At the r²SCAN+rVV10 level, AgV3O8 (C2/m) shows a formation enthalpy of -2.2 eV per atom.